Calculated properties

[r2SCAN with HSE06 band edges] 4H-SiC [P6_3mc, #186], Ca on the Si site (Ca(Si)), at (0, 0, 0) on Wyckoff site 2a, growth optimized to form this defect: defect formation energy at the valence band maximum (q = +2) = 5.52 eV, defect formation energy at the valence band maximum (q = +1) = 5.14 eV, defect formation energy at the valence band maximum (q = 0) = 5.91 eV, defect formation energy at the valence band maximum (q = -1) = 7.20 eV, defect formation energy at the valence band maximum (q = -2) = 8.95 eV
[r2SCAN with HSE06 band edges] orthorhombic perovskite LaTmO3, vacancy on the Tm sublattice (V(Tm)), in the growth limit that most favours this defect (remark: further charges may be stable): defect formation energy at the valence band maximum (q = +3) = 2.96 eV, defect formation energy at the valence band maximum (q = +2) = 3.46 eV, defect formation energy at the valence band maximum (q = +1) = 4.34 eV, defect formation energy at the valence band maximum (q = 0) = 5.70 eV, defect formation energy at the valence band maximum (q = -1) = 7.14 eV, defect formation energy at the valence band maximum (q = -3) = 9.49 eV
[r2SCAN with HSE06 band edges] α-PbO2-type MgF2, Al on the Mg site (Al(Mg)), in the growth limit that most favours this defect (remark: further charges may be stable): defect formation energy at the valence band maximum (q = +1) = -6.33 eV, defect formation energy at the valence band maximum (q = -1) = 12.53 eV
[r2SCAN with HSE06 band edges] ZnGa2Se4 (zinc gallium selenide) [P-42m, #111], Zn on the Ga site (Zn(Ga)), in the growth limit that most favours this defect (remark: further charges may be stable): defect formation energy at the valence band maximum (q = 0) = 0.87 eV, defect formation energy at the valence band maximum (q = -1) = 1.40 eV
[r2SCAN with HSE06 band edges] BaPt2S3 (barium platinum sulfide) [P4_12_12, #92], vacancy on the S sublattice (V(S)), 8b site (0.17, 0.26, 0.75), under growth conditions most favorable to the defect (remark: further charges may be stable): defect formation energy at the valence band maximum (q = +1) = 1.31 eV, defect formation energy at the valence band maximum (q = 0) = 1.67 eV
[r2SCAN+rVV10 with HSE06 band edges] 2H-MoS2 [P63/mmc], P on Mo's site, in the growth that favours it most: defect formation energy at the valence band maximum (q = +1) = 3.13 eV, defect formation energy at the valence band maximum (q = 0) = 3.07 eV, defect formation energy at the valence band maximum (q = -1) = 3.54 eV, defect formation energy at the valence band maximum (q = -2) = 5.06 eV, defect formation energy at the valence band maximum (q = -3) = 7.09 eV
[r2SCAN with HSE06 band edges] NASICON-type BaZr4(PO4)6, vacancy on the O sublattice (V(O)), Wyckoff site 18f, x = -0.02, y = 0.18, z = 0.8, optimal growth conditions for forming this defect: defect formation energy at the valence band maximum (q = +2) = -4.01 eV, defect formation energy at the valence band maximum (q = +1) = -1.10 eV, defect formation energy at the valence band maximum (q = 0) = 1.40 eV, defect formation energy at the valence band maximum (q = -1) = 7.00 eV, defect formation energy at the valence band maximum (q = -2) = 13.69 eV
[r2SCAN with HSE06 band edges] SrY2O4 (strontium yttrium oxide) [Fd-3m, #227], Cl on the O site (Cl(O)), in the growth limit that most favours this defect (remark: further charges may be stable): defect formation energy at the valence band maximum (q = +1) = -2.96 eV
[r2SCAN with HSE06 band edges] AlAsO4 [P3_121, #152], O self-interstitial (O(i)), in the growth limit that most favours this defect: defect formation energy at the valence band maximum (q = +2) = 1.94 eV, defect formation energy at the valence band maximum (q = +1) = 1.68 eV, defect formation energy at the valence band maximum (q = 0) = 3.29 eV, defect formation energy at the valence band maximum (q = -1) = 6.79 eV, defect formation energy at the valence band maximum (q = -2) = 10.98 eV
[r2SCAN with HSE06 band edges] ZnAl2S4 [Fd-3m], Al vacancy, in the growth that favours it most (remark: further charges may be stable): defect formation energy at the valence band maximum (q = +3) = 1.04 eV, defect formation energy at the valence band maximum (q = +2) = 1.23 eV, defect formation energy at the valence band maximum (q = +1) = 1.90 eV, defect formation energy at the valence band maximum (q = 0) = 3.63 eV, defect formation energy at the valence band maximum (q = -1) = 4.65 eV, defect formation energy at the valence band maximum (q = -2) = 6.22 eV
[r2SCAN+rVV10 with HSE06 band edges] Sb2S3 [C2/m, #12], Mg on the Sb site (Mg(Sb)), most favourable growth environment for this defect, position 4i, (x, y, z) = (0.25, 0, 0.68): defect formation energy at the valence band maximum (q = +1) = 1.46 eV, defect formation energy at the valence band maximum (q = 0) = 1.44 eV, defect formation energy at the valence band maximum (q = -1) = 1.46 eV
[r2SCAN with HSE06 band edges] hexagonal ZnTiO3, vacancy on the O sublattice (V(O)), in the growth limit that most favours this defect (remark: further charges may be stable): defect formation energy at the valence band maximum (q = +2) = -4.47 eV, defect formation energy at the valence band maximum (q = +1) = -1.06 eV, defect formation energy at the valence band maximum (q = 0) = 2.18 eV
[r2SCAN with HSE06 band edges] Bi3In5S12 (bismuth indium sulfide) [C2/m, #12], Sn on the Bi site (Sn(Bi)), most favourable growth environment for this defect, position 4i, (x, y, z) = (0.45, 0, 0.29): defect formation energy at the valence band maximum (q = +1) = -0.30 eV, defect formation energy at the valence band maximum (q = 0) = 0.69 eV, defect formation energy at the valence band maximum (q = -1) = 1.42 eV
[r2SCAN with HSE06 band edges] delta′-SrSiO3, Si self-interstitial (Si(i)), in the growth limit that most favours this defect: defect formation energy at the valence band maximum (q = -2) = 14.96 eV
[r2SCAN with HSE06 band edges] Sc2SeS2 [Immm, #71], vacancy on the Sc sublattice (V(Sc)), in the growth limit that most favours this defect (remark: further charges may be stable): defect formation energy at the valence band maximum (q = +3) = 1.76 eV, defect formation energy at the valence band maximum (q = +1) = 2.40 eV, defect formation energy at the valence band maximum (q = 0) = 3.55 eV, defect formation energy at the valence band maximum (q = -1) = 3.93 eV, defect formation energy at the valence band maximum (q = -3) = 5.34 eV
[r2SCAN+rVV10 with HSE06 band edges] WMoS4 [Cmm2], interstitial H, in the growth that favours it most: defect formation energy at the valence band maximum (q = +1) = 1.36 eV, defect formation energy at the valence band maximum (q = 0) = 2.27 eV, defect formation energy at the valence band maximum (q = -1) = 3.43 eV
[r2SCAN+rVV10 with HSE06 band edges] SrCuSb (strontium copper antimonide) [P6_3/mmc, #194], Sb self-interstitial (Sb(i)), in the growth limit that most favours this defect (remark: further charges may be stable): defect formation energy at the valence band maximum (q = 0) = 2.17 eV, defect formation energy at the valence band maximum (q = -1) = 2.18 eV, defect formation energy at the valence band maximum (q = -2) = 2.69 eV, defect formation energy at the valence band maximum (q = -3) = 3.41 eV
[r2SCAN+rVV10 with HSE06 band edges] ordered Mg0.5Cd0.5SnAs2 [I-4, #82], Al on the Sn site (Al(Sn)), 2b site (0, 0, 0.5), under growth conditions most favorable to the defect: defect formation energy at the valence band maximum (q = 0) = 0.92 eV, defect formation energy at the valence band maximum (q = -1) = 0.94 eV
[r2SCAN with HSE06 band edges] Ca2Ge3O8 [C2/m, #12], Co on the Ge site (Co(Ge)), at (0, 0, 0) on Wyckoff site 2a, growth optimized to form this defect: defect formation energy at the valence band maximum (q = +1) = -0.30 eV, defect formation energy at the valence band maximum (q = 0) = 0.47 eV, defect formation energy at the valence band maximum (q = -1) = 3.04 eV, defect formation energy at the valence band maximum (q = -2) = 7.94 eV
[r2SCAN+rVV10 with HSE06 band edges] Sm3Au3Bi4 [I-43d], interstitial Au, in the growth that favours it most: defect formation energy at the valence band maximum (q = +1) = 0.23 eV, defect formation energy at the valence band maximum (q = 0) = 0.99 eV
[r2SCAN+rVV10 with HSE06 band edges] GaAlSb2 [R3m], Sb on Ga's site, in the growth that favours it most (remark: further charges may be stable): defect formation energy at the valence band maximum (q = +2) = 0.60 eV, defect formation energy at the valence band maximum (q = +1) = 1.01 eV, defect formation energy at the valence band maximum (q = 0) = 1.76 eV
[r2SCAN with HSE06 band edges] Sr2MgTeO6 [C2/m, #12], vacancy on the O sublattice (V(O)), lattice site 8j, frac. coords. 0.02 0.26 0.28, grown under conditions where the defect forms most readily (remark: further charges may be stable): defect formation energy at the valence band maximum (q = +2) = -2.84 eV, defect formation energy at the valence band maximum (q = +1) = -0.81 eV, defect formation energy at the valence band maximum (q = 0) = 1.46 eV
[r2SCAN+rVV10 with HSE06 band edges] BiAsSe3 [P2_1/m, #11], vacancy on the As sublattice (V(As)), in the growth limit that most favours this defect (remark: By its imaginary polar vibration the perfect crystal would distort at 0 K, and these numbers are for the undistorted form): defect formation energy at the valence band maximum (q = +1) = 0.10 eV, defect formation energy at the valence band maximum (q = -1) = 0.77 eV, defect formation energy at the valence band maximum (q = -3) = 1.07 eV
[r2SCAN+rVV10 with HSE06 band edges] Ba2TiS4 (barium titanium sulfide) [P2_1/m, #11], Al on the Ti site (Al(Ti)), in the growth limit that most favours this defect: defect formation energy at the valence band maximum (q = +1) = 0.08 eV, defect formation energy at the valence band maximum (q = 0) = 0.62 eV, defect formation energy at the valence band maximum (q = -1) = 1.77 eV